AlGa2AsSe3 in Cm, no. 8; r2SCAN+rVV10 and r2SCAN (remark: signs depend on the cell's orientation); piezoelectric strain coefficient (d31): 0.6 pC/N; piezoelectric strain coefficient (d32): 1.0 pC/N; piezoelectric strain coefficient (d33): -0.5 pC/N; piezoelectric strain coefficient (d35): -0.8 pC/N